Calculated properties

With revPBE, we obtain for Hg3Tl2Se4 in C2/c (remark: it relaxed far from the starting structure) a unit cell volume of 1577 Å³ and a number of formula units Z of 4.

Calculations on Ir2Nb2Ca in I4/mmm with BEEF-vdW yield a unit cell volume (Z = 2) of 210.3 Å³.

With N12-SX, we obtain for CdIn2S4 in I4/m a unit cell volume of 373.6 Å³ and a number of atoms in the cell of 14.

Calculations on PdZrSc in Cmcm with r2SCAN yield a cell volume (Z = 4) of 233.6 Å³ and a volume per atom of 19.47 Å³.

Calculations on barium tritelluride in P-421m with r2SCAN yield a cell volume V (8 atoms) of 289.7 Å³.

Calculations on V2CuS4 in Fd-3m with PET-OMat-S (machine-learned potential) yield a conventional cell volume of 961.2 Å³ and a number of formula units Z of 8.

With r2SCAN, we obtain for Pt12Ge5 in I4/m a cell volume V of 530.4 Å³, a number of formula units Z of 2 and a volume per atom of 15.60 Å³.

Calculations on CsTc(O2)2NCl in P212121 with r2SCAN yield a cell volume V of 631.0 Å³ and a number of formula units Z of 4.

With MACE-MPA-0 (machine-learned potential), we obtain for AlNaTe2 in P-3m1 a volume of the unit cell (4 atoms) of 109.0 Å³.

With PBE, we obtain for Hf2AgCd in P4mm a unit cell volume (4 atoms) of 83.55 Å³ and a volume per atom of 20.89 Å³.

Calculations on HfNbFe3Ru in R3m with PBEsol yield a volume of the conventional unit cell (hexagonal axes) of 246.4 Å³, a number of atoms in the cell of 18 and a volume per atom of 13.69 Å³.

With r2SCAN+rVV10, we obtain for titanium orthosilicate in Cmmm a volume of the unit cell of 108.5 Å³ and a number of atoms in the cell of 12.

With AM05, we obtain for VNbC in P3m1 a volume of the conventional unit cell (Z = 1) of 36.84 Å³ and a volume per atom of 12.28 Å³.

With PET-OMAD-S (machine-learned potential), we obtain for Sn3SiO8 in C2/m a cell volume V of 263.2 Å³ and a number of formula units Z of 2.

With MS2, we obtain for Hf3Si2 in P4/mbm a cell volume V of 175.9 Å³ and a number of atoms in the cell of 10.

Calculations on AgInSe2 in I4/mcm with PBE yield a unit cell volume (Z = 4) of 389.8 Å³ and a volume per atom of 24.36 Å³.

With r2SCAN, we obtain for MgZnSnO4 in Imma a cell volume V (Z = 4) of 320.9 Å³.

Calculations on Ga4TeSe2S in P3m1 with PBE+D3(BJ) yield a volume of the conventional unit cell of 200.4 Å³ and a number of formula units Z of 1.

Calculations on luzonite Ga3AlAs4 in P-43m with PBEsol yield a conventional cell volume of 184.1 Å³, a number of atoms in the cell of 8 and a volume per atom of 23.01 Å³.

Calculations on Ni7Rh in Fm-3m with PBEsol yield a conventional cell volume (Z = 4) of 348.3 Å³ and a volume per atom of 10.88 Å³.

Calculations on alpha-quartz-type carbon dioxide with PBE yield a cell volume (9 atoms) of 66.42 Å³ and a volume per atom of 7.380 Å³.

With r2SCAN, we obtain for Nb4As3P in Cm a unit cell volume of 274.8 Å³ and a number of formula units Z of 2.

With r2SCAN, we obtain for Mn2AgLi2SiTe6 in C2 a volume of the unit cell (24 atoms) of 727.0 Å³.

With SevenNet-l3i5 (machine-learned potential), we obtain for Al5CuCrW in P4/mmm a volume of the unit cell of 114.3 Å³, a number of formula units Z of 1 and a volume per atom of 14.28 Å³.